Computed values

[r²SCAN] Na3As-type sodium phosphide: volume of the unit cell = 184.6 Å³, number of formula units Z = 2, volume per atom = 23.08 Å³
[r²SCAN] nickel(III) oxide (space group R-3c): unit cell volume (hexagonal axes, Z = 6) = 267.0 Å³, volume per atom = 8.900 Å³
[PBEsol] vacancy-ordered double perovskite cesium tellurium bromide: unit-cell volume = 1284 Å³, number of atoms in the cell = 36
[LDA] ordered Zr0.75Ti0.25O2 (space group Pmm2): cell volume = 126.1 Å³, number of atoms in the cell = 12
[PBEsol] Cu1 Fe2 I1 O6 (space group R3) (remark: not the ground state): cell volume (hexagonal axes, 30 atoms) = 338.5 Å³
[HSE06] Ba1 S4 Si1 Sr1 (space group P21/m): cell volume = 365.4 Å³, number of formula units Z = 2
[HSEsol] Cl8 Li2 Pb3 (space group C2/m): unit cell volume (26 atoms) = 729.0 Å³
[r2SCAN+U] Ni4VO4(PO4)F2 (space group P21/c): unit-cell volume = 713.6 Å³, number of atoms in the cell = 64, volume per atom = 11.15 Å³
[EAM (force field)] Co5 Pd1 (space group P-6m2): cell volume (6 atoms) = 71.27 Å³
[r2SCAN+rVV10] cesium oxide (space group P-31m): unit cell volume = 287.8 Å³, number of formula units Z = 3
[r2SCAN+D3(BJ)] Sr2InO3Cl (space group P4/nmm): unit cell volume (Z = 2) = 241.1 Å³
[GFN1-xTB (tight binding)] fcc copper: unit cell volume (4 atoms) = 55.92 Å³
[r2SCAN+rVV10] Cs2 Ge1 P4 Zn3 (space group C222): cell volume (Z = 2) = 475.4 Å³
[r2SCAN+U] wolframite-type FeVO4 (space group P2/c): unit cell volume (Z = 2) = 119.0 Å³, volume per atom = 9.920 Å³
[PBE0] orthorhombic zinc monoantimonide: cell volume V = 393.9 Å³, number of formula units Z = 8
[r²SCAN] MnCo4Pd4 (space group I4/mmm): conventional cell volume (18 atoms) = 239.0 Å³, volume per atom = 13.28 Å³